Simulation summary

quadruple perovskite Co4Cu3O12Y, at 300 K by r2SCAN+U => κ_L (isotopically pure) 22 W m⁻¹ K⁻¹, volumetric heat capacity at constant volume 3.28 MJ/(m³ K), heat-capacity-weighted anharmonic linewidth-to-frequency ratio in percent 1.8, third-order force as a percentage of the second-order force for classical thermal displacements 13
Cu7O12Y in Im-3, at 300 K by DFT-r2SCAN => κ_L (isotopically pure) 13 W m⁻¹ K⁻¹, volumetric heat capacity at constant volume 3.33 MJ/(m³ K), heat-capacity-weighted anharmonic linewidth-to-frequency ratio in percent 1.8, third-order force as a percentage of the second-order force for classical thermal displacements 14